Simulation summary

r2SCAN+rVV10 gives Al$_3$LaTe$_6$ (space group C2/c) a formation energy with respect to competing phases of 3 meV atom⁻¹.

r2SCAN predicts that Ag2Pd14Te9 (space group I4/m) (remark: with spin-orbit coupling) has a formation energy with respect to competing phases of 41 meV atom⁻¹.